According to PBEsol, the V2Ru (001) surface (Cmcm) (film thickness 4.2 Å) has a specific surface energy of 2.90 J/m². According to PBEsol, the RhPt8Al2 (001) surface (C2/m) (film thickness 11.8 Å) has a specific surface energy of 2.05 J/m². At the r²SCAN+rVV10 level, the (11-20) surface of Mg4TeSe3 (R3m) shows a specific surface energy of 0.55 J/m². According to r2SCAN, the (100) surface of double perovskite Ba2MgWO6 (Fm-3m) (ending in half a plane of Ba over O) has a specific surface energy of 1.29 J/m².